First-principles data

DFT-r2SCAN predicts that LaNiGaAl in R3m has a stiffness coefficient c11 of 173 GPa, a stiffness coefficient c12 of 55.1 GPa, a stiffness coefficient c13 of 43.5 GPa, a stiffness coefficient c33 of 137 GPa, a stiffness coefficient c44 of 43.9 GPa and a stiffness coefficient c14 of 19.6 GPa.

DFT-r2SCAN gives W3Ni3C in Fd-3m a W-site V_zz of 25.1 ×10²¹ V/m², a quadrupole asymmetry parameter for tungsten of 0.45 and a C-site V_zz of -0.04 ×10²¹ V/m².